When Ba2CoNpO6 (Fm-3m) is calculated with r2SCAN+U, the conventional cell volume is 581.6 Å³ and the number of atoms in the cell is 40.

When In3AlN4 (#166) is calculated with r²SCAN, the conventional cell volume (hexagonal axes) is 277.4 Å³ and the number of formula units Z is 3.

When Hg4Ag4Pd (#139) is calculated with GGA-PBEsol, the conventional cell volume (18 atoms) is 329.9 Å³.

When antimony trioxide (Sb2O3) (#56) is calculated with HSE06+D3, the conventional cell volume is 315.4 Å³ and the number of atoms in the cell is 20.

When Y4PtZn2Al (R-3m) is calculated with PET-MAD-S 1.6 (machine-learned potential), the conventional cell volume (hexagonal axes) is 535.4 Å³ and the number of atoms in the cell is 24.

We ran r²SCAN on Fr3(NH3)4F3 (#220) and found that its conventional cell volume (Z = 4) is 1136 Å³.

We ran r²SCAN on V3C (#20) and found that its conventional cell volume (16 atoms) is 186.1 Å³.

We ran PBE+D2 on FeB-type zirconium monosilicide and found that its conventional cell volume (8 atoms) is 138.6 Å³.

When LaAuAl (P63/mmc) is calculated with GGA-PBE, the conventional cell volume is 146.7 Å³, the number of formula units Z is 2 and the volume per atom is 24.45 Å³.

When Ag2GeSiS4 (#42) is calculated with r²SCAN, the conventional cell volume is 688.6 Å³ and the number of formula units Z is 4.

When MgSn2Zn3O6 (#99) is calculated with rev-vdW-DF2, the conventional cell volume is 191.9 Å³, the number of formula units Z is 1 and the volume per atom is 15.99 Å³.

When TiSi (Fm-3m) is calculated with LDA, the conventional cell volume (8 atoms) is 124.3 Å³.

When SrTi2HfO6 (#155) is calculated with GGA-PBE, the conventional cell volume (hexagonal axes, 30 atoms) is 358.0 Å³ and the volume per atom is 11.93 Å³.

We ran r2SCAN+rVV10 on C3H6Cl4N3O2P3 (#36) and found that its conventional cell volume is 1194 Å³, its number of formula units Z is 4 and its volume per atom is 14.21 Å³.

We ran r2SCAN+rVV10 on Hg4BeTe5 (#82) and found that its conventional cell volume (Z = 2) is 635.2 Å³.

When Pb3Hg2S4Te (Imm2) is calculated with HSE, the conventional cell volume is 671.5 Å³ and the number of atoms in the cell is 20.